DFT results

LiBaP (P-6m2)
functional: r2SCAN+rVV10
hole mass (in the ab plane): 1.4 m_e
hole mass (along c): 0.12 m_e

La2Al2Se (R-3m)
functional: r2SCAN+rVV10
permittivity at 633 nm (ε1): -2.3
permittivity at 633 nm (ε2): 13